DFT results

With r2SCAN+rVV10, we obtain for calcium dibromide (space group Pnma) a unit cell volume of 327.5 Å³ and a number of formula units Z of 4.

With PET-OMat-S (machine-learned potential), we obtain for Al3GaP4 (space group P-43m) a conventional cell volume of 167.1 Å³, a number of formula units Z of 1 and a volume per atom of 20.89 Å³.

With HSE06 hybrid DFT, we obtain for LaIr (space group P6₃/mmc) a conventional cell volume (Z = 2) of 99.77 Å³ and a volume per atom of 24.94 Å³.

Calculations on ordered Cs₀.₄Na₀.₂Li₀.₄Br (space group P1̄) with PET-OMat-S (machine-learned potential) yield a unit cell volume (20 atoms) of 733.7 Å³ and a volume per atom of 36.69 Å³.

With DFT (PBE), we obtain for B8 magnesium telluride a unit cell volume (Z = 2) of 106.8 Å³.

With r2SCAN meta-GGA, we obtain for Sc₄ZrN₂ (space group Imm2) a conventional cell volume of 239.4 Å³ and a number of atoms in the cell of 14.

With DFT (PBE), we obtain for MoPd3 (space group I4/mmm) a volume of the unit cell of 120.9 Å³ and a number of formula units Z of 2.

Calculations on Au₄GaSb (space group P1̄) with r2SCAN meta-GGA yield a volume of the conventional unit cell of 119.0 Å³ and a number of formula units Z of 1.

With mBEEF, we obtain for SrGeNb₂O₈ (space group C2/m) a unit cell volume (24 atoms) of 368.8 Å³.

With r2SCAN+rVV10, we obtain for CuAlSn₂P₄ (space group I4̄) a cell volume V of 349.3 Å³ and a number of atoms in the cell of 16.

Calculations on V₂CGa (space group R3̄m) with r2SCAN+SOC yield a unit cell volume (hexagonal axes) of 142.8 Å³, a number of formula units Z of 3 and a volume per atom of 11.90 Å³.

With DFT-LDA, we obtain for CsLiO (space group P4/nmm) a unit-cell volume (Z = 2) of 99.55 Å³ and a volume per atom of 16.59 Å³.

Calculations on ordered Mg₀.₅Hg₀.₅S₀.₅Se₀.₂₅Te₀.₂₅ (space group Cm) with r2SCAN+D4+SOC yield a unit cell volume (16 atoms) of 433.0 Å³.

Calculations on TaNbO₅ (space group P2₁/m) with PET-OMat-S (machine-learned potential) yield a unit-cell volume of 201.6 Å³ and a number of atoms in the cell of 14.

With r2SCAN meta-GGA, we obtain for SC16 gallium monoarsenide a conventional cell volume of 337.3 Å³ and a number of formula units Z of 8.

With r2SCAN meta-GGA, we obtain for Co₂CuSn₄ (space group C2/m) a unit-cell volume of 257.5 Å³, a number of atoms in the cell of 14 and a volume per atom of 18.40 Å³.

Calculations on Ba₂CuTeO₆ (space group I4/mmm) with r2SCAN+U yield a cell volume V (Z = 2) of 272.4 Å³.

Calculations on MgAl2SiN4 (space group Pmn21) with r2SCAN+rVV10 yield a cell volume V of 167.4 Å³ and a number of atoms in the cell of 16.

With HSE06 hybrid DFT, we obtain for LiLa2OsO6 (space group C2/m) a cell volume of 245.0 Å³ and a number of atoms in the cell of 20.

With rVV10, we obtain for Nb₂Te (space group P4/nmm) a unit cell volume (Z = 2) of 134.5 Å³.

With MACE-MPA-0 (machine-learned potential), we obtain for elemental rubidium (space group Im3̄m) a volume of the conventional unit cell of 176.8 Å³ and a number of atoms in the cell of 2.

With r2SCAN meta-GGA, we obtain for zirconium disulphide (space group P2₁/c) a cell volume V (Z = 4) of 248.6 Å³.

With r2SCAN meta-GGA, we obtain for gallium(III) antimonide (space group R3̄m) a unit cell volume (hexagonal axes) of 349.1 Å³ and a number of formula units Z of 6.

With MACE-MPA-0 (machine-learned potential), we obtain for ordered Cd₀.₂₅Zn₀.₇₅Te₀.₅Se₀.₅ (space group Pmm2) a unit cell volume of 225.9 Å³, a number of atoms in the cell of 8 and a volume per atom of 28.24 Å³.

Calculations on ordered ZnS₀.₈Se₀.₂ (space group R3m) with DFT (PBEsol) yield a cell volume V (hexagonal axes) of 594.6 Å³ and a number of atoms in the cell of 30.

Calculations on rhombohedral germanium(II) selenide with DFT (PBE) yield a cell volume V (hexagonal axes, 6 atoms) of 140.9 Å³.

Calculations on SnPb₂O₄ (space group P1) with rev-vdW-DF2 yield a volume of the unit cell of 254.2 Å³ and a number of atoms in the cell of 14.

With HSE06 hybrid DFT, we obtain for barium tellurite (space group R3m) a volume of the unit cell (hexagonal axes, Z = 3) of 285.5 Å³ and a volume per atom of 19.03 Å³.

With DFT (PBEsol), we obtain for Cu₂CdSnTe₂S₂ (space group Fmm2) a cell volume of 793.5 Å³, a number of formula units Z of 4 and a volume per atom of 24.80 Å³.

Calculations on NaCl-type potassium bromide with PET-MAD-S 1.6+D3(BJ) (machine-learned potential) yield a unit cell volume (8 atoms) of 280.3 Å³ and a volume per atom of 35.03 Å³.

With r2SCAN meta-GGA, we obtain for LiGaSi₂O₆ (space group C2/c) a cell volume V (40 atoms) of 406.4 Å³.

Calculations on AlSiTe₃ (space group C2/m) with optB86b-vdW yield a unit cell volume of 583.3 Å³ and a number of atoms in the cell of 20.